## RbTl2SbO4 (space group Cm, no. 8)
r²SCAN results
main component Vzz of the EFG tensor at Rb: 4.31 ×10²¹ V/m²
asymmetry parameter of the electric field gradient at Rb: 0.40
size of the Rb NMR quadrupolar coupling CQ: 13.9 MHz
highest NQR transition frequency for Rb: 7.14 MHz
main component Vzz of the EFG tensor at Sb: -5.09 ×10²¹ V/m²
asymmetry parameter of the electric field gradient at Sb: 0.43

## Pt7ZnGe2 (space group I4/mmm, no. 139)
r²SCAN results
main component Vzz of the EFG tensor at Zn: -0.18 ×10²¹ V/m²
asymmetry parameter of the electric field gradient at Zn: 0.00
size of the Zn NMR quadrupolar coupling CQ: 0.528 MHz
highest NQR transition frequency for Zn: 0.158 MHz
main component Vzz of the EFG tensor at Ge: 0.71 ×10²¹ V/m²
asymmetry parameter of the electric field gradient at Ge: 0.00